Simulation summary

Ca2Pt2Ga (C2/c) by r²SCAN -> electric field gradient V$_{zz}$ at Ca 2.99 ×10²¹ V/m², electric field gradient asymmetry η at the calcium nucleus 0.91, magnitude of the Ca quadrupole coupling constant 2.95 MHz, Ca NQR frequency ν$_{NQR}$ (highest line) 0.576 MHz, electric field gradient V$_{zz}$ at Ga -5.33 ×10²¹ V/m², electric field gradient asymmetry η at the gallium nucleus 0.31
O2 Rb2 Se2 U1 (C2/m, #12) by r2SCAN+rVV10 -> electric field gradient V$_{zz}$ at Rb -0.47 ×10²¹ V/m², electric field gradient asymmetry η at the rubidium nucleus 0.46, magnitude of the Rb quadrupole coupling constant 1.52 MHz, Rb NQR frequency ν$_{NQR}$ (highest line) 0.784 MHz, electric field gradient V$_{zz}$ at U 43.2 ×10²¹ V/m², electric field gradient asymmetry η at the uranium nucleus 0.56
C$_{18}$H$_{13}$BrN$_2$O$_2$ (Pc, #7) by r2SCAN+rVV10 -> electric field gradient V$_{zz}$ at Br 72.4 ×10²¹ V/m², electric field gradient asymmetry η at the bromine nucleus 0.09, magnitude of the Br quadrupole coupling constant 540 MHz, Br NQR frequency ν$_{NQR}$ (highest line) 270 MHz
Cs1 O6 Pa1 Te1 (Imma, #74) by r²SCAN -> electric field gradient V$_{zz}$ at Cs 1.99 ×10²¹ V/m², electric field gradient asymmetry η at the cesium nucleus 0.05, magnitude of the Cs quadrupole coupling constant 0.165 MHz, Cs NQR frequency ν$_{NQR}$ (highest line) 0.035 MHz, electric field gradient V$_{zz}$ at Pa 28.9 ×10²¹ V/m², electric field gradient asymmetry η at the protactinium nucleus 0.90
UNi2Ge2 (I4/mmm) by r²SCAN -> electric field gradient V$_{zz}$ at Ni 1.03 ×10²¹ V/m², electric field gradient asymmetry η at the nickel nucleus 0.00, magnitude of the Ni quadrupole coupling constant 4.02 MHz, Ni NQR frequency ν$_{NQR}$ (highest line) 2.01 MHz, electric field gradient V$_{zz}$ at Ge 8.27 ×10²¹ V/m², electric field gradient asymmetry η at the germanium nucleus 0.00
Ba1 In2 Sb4 (Pnma, #62) by r2SCAN+rVV10 -> electric field gradient V$_{zz}$ at Ba 1.05 ×10²¹ V/m², electric field gradient asymmetry η at the barium nucleus 0.45, magnitude of the Ba quadrupole coupling constant 6.01 MHz, Ba NQR frequency ν$_{NQR}$ (highest line) 3.10 MHz
La1 Pd1 Rh1 Sn2 (P2$_1$/m, #11) by r²SCAN -> electric field gradient V$_{zz}$ at La 4.41 ×10²¹ V/m², electric field gradient asymmetry η at the lanthanum nucleus 0.18, magnitude of the La quadrupole coupling constant 22.0 MHz, La NQR frequency ν$_{NQR}$ (highest line) 4.70 MHz, electric field gradient V$_{zz}$ at Rh 0.37 ×10²¹ V/m², electric field gradient asymmetry η at the rhodium nucleus 0.77
Ge1 La4 Sb2 (I$\bar{4}$2d, #122) by r2SCAN+rVV10 -> electric field gradient V$_{zz}$ at La -6.21 ×10²¹ V/m², electric field gradient asymmetry η at the lanthanum nucleus 0.80, magnitude of the La quadrupole coupling constant 30.9 MHz, La NQR frequency ν$_{NQR}$ (highest line) 6.18 MHz, electric field gradient V$_{zz}$ at Ge 5.40 ×10²¹ V/m², electric field gradient asymmetry η at the germanium nucleus 0.00
Ba1 Te4 Th1 (C2/m, #12) by r2SCAN+rVV10 -> electric field gradient V$_{zz}$ at Ba 2.79 ×10²¹ V/m², electric field gradient asymmetry η at the barium nucleus 0.62, magnitude of the Ba quadrupole coupling constant 15.9 MHz, Ba NQR frequency ν$_{NQR}$ (highest line) 8.46 MHz, electric field gradient V$_{zz}$ at Th 9.98 ×10²¹ V/m², electric field gradient asymmetry η at the thorium nucleus 0.97
CsLaTiS4 (P21/m) by r2SCAN+rVV10 -> electric field gradient V$_{zz}$ at Cs 5.25 ×10²¹ V/m², electric field gradient asymmetry η at the cesium nucleus 0.36, magnitude of the Cs quadrupole coupling constant 0.436 MHz, Cs NQR frequency ν$_{NQR}$ (highest line) 0.092 MHz, electric field gradient V$_{zz}$ at La 10.0 ×10²¹ V/m², electric field gradient asymmetry η at the lanthanum nucleus 0.50
LaRhIn2 (Cmcm) by r²SCAN -> electric field gradient V$_{zz}$ at La 6.19 ×10²¹ V/m², electric field gradient asymmetry η at the lanthanum nucleus 0.68, magnitude of the La quadrupole coupling constant 30.8 MHz, La NQR frequency ν$_{NQR}$ (highest line) 6.28 MHz, electric field gradient V$_{zz}$ at Rh 15.9 ×10²¹ V/m², electric field gradient asymmetry η at the rhodium nucleus 0.26
Ga1 K1 O4 Si1 (P31c, #159) by r²SCAN -> electric field gradient V$_{zz}$ at K -1.67 ×10²¹ V/m², electric field gradient asymmetry η at the potassium nucleus 0.00, magnitude of the K quadrupole coupling constant 2.44 MHz, K NQR frequency ν$_{NQR}$ (highest line) 1.22 MHz, electric field gradient V$_{zz}$ at Ga 1.98 ×10²¹ V/m², electric field gradient asymmetry η at the gallium nucleus 0.00
La4SbP2O (Cmcm) by r2SCAN+rVV10 -> electric field gradient V$_{zz}$ at O 0.95 ×10²¹ V/m², electric field gradient asymmetry η at the oxygen nucleus 0.23, magnitude of the O quadrupole coupling constant 0.589 MHz, O NQR frequency ν$_{NQR}$ (highest line) 0.175 MHz
Au1 La2 Pd1 Rh1 (P2$_1$/m, #11) by r²SCAN -> electric field gradient V$_{zz}$ at Rh -12.3 ×10²¹ V/m², electric field gradient asymmetry η at the rhodium nucleus 0.88, electric field gradient V$_{zz}$ at Pd 9.59 ×10²¹ V/m², magnitude of the Pd quadrupole coupling constant 153 MHz, Pd NQR frequency ν$_{NQR}$ (highest line) 45.9 MHz
A15 Nb$_3$Bi by r²SCAN -> electric field gradient V$_{zz}$ at Nb -0.44 ×10²¹ V/m², electric field gradient asymmetry η at the niobium nucleus 0.00, magnitude of the Nb quadrupole coupling constant 3.41 MHz, Nb NQR frequency ν$_{NQR}$ (highest line) 0.569 MHz, electric field gradient V$_{zz}$ at Bi 0.00 ×10²¹ V/m²
Nb1 Sc1 W4 (F$\bar{4}$3m, #216) by r²SCAN -> electric field gradient V$_{zz}$ at Sc 0.00 ×10²¹ V/m², electric field gradient V$_{zz}$ at Nb 0.00 ×10²¹ V/m², electric field gradient V$_{zz}$ at W -14.2 ×10²¹ V/m², electric field gradient asymmetry η at the tungsten nucleus 0.00
C$_{11}$H$_{13}$BrO$_2$Se (Cc, #9) by r2SCAN+rVV10 -> electric field gradient V$_{zz}$ at Se -53.7 ×10²¹ V/m², electric field gradient asymmetry η at the selenium nucleus 0.55, electric field gradient V$_{zz}$ at Br 67.5 ×10²¹ V/m², electric field gradient asymmetry η at the bromine nucleus 0.00, magnitude of the Br quadrupole coupling constant 504 MHz, Br NQR frequency ν$_{NQR}$ (highest line) 252 MHz
NaBa3Ir2O9 (P63/mmc) by r²SCAN -> electric field gradient V$_{zz}$ at Na 0.166 ×10²¹ V/m², electric field gradient asymmetry η at the sodium nucleus 0.00, magnitude of the Na quadrupole coupling constant 0.417 MHz, Na NQR frequency ν$_{NQR}$ (highest line) 0.209 MHz
Cr1 Ir1 Rh1 W1 (Pmmm, #47) by r²SCAN -> electric field gradient V$_{zz}$ at W 4.72 ×10²¹ V/m², electric field gradient V$_{zz}$ at Cr -0.62 ×10²¹ V/m², magnitude of the Cr quadrupole coupling constant 2.23 MHz, Cr NQR frequency ν$_{NQR}$ (highest line) 1.14 MHz
Rb2U3ZrO12 (R-3m) by r²SCAN -> electric field gradient V$_{zz}$ at Zr 1.53 ×10²¹ V/m², electric field gradient asymmetry η at the zirconium nucleus 0.00, magnitude of the Zr quadrupole coupling constant 6.49 MHz, Zr NQR frequency ν$_{NQR}$ (highest line) 1.95 MHz
Ir1 Se1 Si1 (P2$_1$/c, #14) by r²SCAN -> electric field gradient V$_{zz}$ at Si -7.29 ×10²¹ V/m², electric field gradient asymmetry η at the silicon nucleus 0.36, electric field gradient V$_{zz}$ at Se 4.75 ×10²¹ V/m², electric field gradient asymmetry η at the selenium nucleus 0.86
O6 Rh1 Sc1 Sr3 (R$\bar{3}$c, #167) by r²SCAN -> electric field gradient V$_{zz}$ at Sr 4.40 ×10²¹ V/m², electric field gradient asymmetry η at the strontium nucleus 0.36, magnitude of the Sr quadrupole coupling constant 32.5 MHz, Sr NQR frequency ν$_{NQR}$ (highest line) 5.35 MHz, electric field gradient V$_{zz}$ at Sc -5.36 ×10²¹ V/m², electric field gradient asymmetry η at the scandium nucleus 0.00
Cr1 Fe2 Rh2 (C2/c, #15) by r²SCAN -> electric field gradient V$_{zz}$ at Cr -0.89 ×10²¹ V/m², electric field gradient asymmetry η at the chromium nucleus 0.10, magnitude of the Cr quadrupole coupling constant 3.22 MHz, Cr NQR frequency ν$_{NQR}$ (highest line) 1.61 MHz, electric field gradient V$_{zz}$ at Fe 1.34 ×10²¹ V/m², electric field gradient asymmetry η at the iron nucleus 0.66
Cs2SiSe3 (C2/m) by r2SCAN+rVV10 -> electric field gradient V$_{zz}$ at Si -3.18 ×10²¹ V/m², electric field gradient asymmetry η at the silicon nucleus 0.75
Mn1 O6 Sn1 Te1 (P$\bar{3}$1c, #163) by r2SCAN+U -> electric field gradient V$_{zz}$ at Mn 0.057 ×10²¹ V/m², electric field gradient asymmetry η at the manganese nucleus 0.00, magnitude of the Mn quadrupole coupling constant 0.455 MHz, Mn NQR frequency ν$_{NQR}$ (highest line) 0.137 MHz, electric field gradient V$_{zz}$ at Sn 7.54 ×10²¹ V/m², electric field gradient asymmetry η at the tin nucleus 0.00
Bi2Cu2ScO4Se2 (I4/mmm) by r2SCAN+rVV10 -> electric field gradient V$_{zz}$ at Bi -27.8 ×10²¹ V/m², electric field gradient asymmetry η at the bismuth nucleus 0.00, magnitude of the Bi quadrupole coupling constant 283 MHz, Bi NQR frequency ν$_{NQR}$ (highest line) 47.2 MHz, electric field gradient V$_{zz}$ at Cu 1.70 ×10²¹ V/m², electric field gradient asymmetry η at the copper nucleus 0.00
K2SnSbH (P21/m) by r2SCAN+rVV10 -> electric field gradient V$_{zz}$ at Sn -16.3 ×10²¹ V/m², electric field gradient asymmetry η at the tin nucleus 0.09, electric field gradient V$_{zz}$ at Sb -33.4 ×10²¹ V/m², electric field gradient asymmetry η at the antimony nucleus 0.40, magnitude of the Sb quadrupole coupling constant 439 MHz, Sb NQR frequency ν$_{NQR}$ (highest line) 128 MHz
Ir3 Ni3 Zr2 (Pmmm, #47) by r²SCAN -> electric field gradient V$_{zz}$ at Zr 2.40 ×10²¹ V/m², electric field gradient asymmetry η at the zirconium nucleus 0.74, magnitude of the Zr quadrupole coupling constant 10.2 MHz, Zr NQR frequency ν$_{NQR}$ (highest line) 2.82 MHz
HfCo3Al2 (P-3m1) by r²SCAN -> electric field gradient V$_{zz}$ at Hf 2.12 ×10²¹ V/m², electric field gradient asymmetry η at the hafnium nucleus 0.98, magnitude of the Hf quadrupole coupling constant 172 MHz, Hf NQR frequency ν$_{NQR}$ (highest line) 33.1 MHz
Co1 Fe1 Ir1 Nb1 (Pmmm, #47) by r²SCAN -> electric field gradient V$_{zz}$ at Co 3.69 ×10²¹ V/m², magnitude of the Co quadrupole coupling constant 37.4 MHz, Co NQR frequency ν$_{NQR}$ (highest line) 8.02 MHz
As1 Pt5 Tl1 (P4/mmm, #123) by r²SCAN -> electric field gradient V$_{zz}$ at Tl 3.68 ×10²¹ V/m², electric field gradient asymmetry η at the thallium nucleus 0.00, electric field gradient V$_{zz}$ at As 2.20 ×10²¹ V/m², electric field gradient asymmetry η at the arsenic nucleus 0.00, magnitude of the As quadrupole coupling constant 16.5 MHz, As NQR frequency ν$_{NQR}$ (highest line) 8.27 MHz
Ca1 Cl6 Rb1 Sc1 (P$\bar{3}$1c, #163) by r2SCAN+rVV10 -> electric field gradient V$_{zz}$ at Cl 4.62 ×10²¹ V/m², electric field gradient asymmetry η at the chlorine nucleus 0.66, magnitude of the Cl quadrupole coupling constant 9.13 MHz, Cl NQR frequency ν$_{NQR}$ (highest line) 4.89 MHz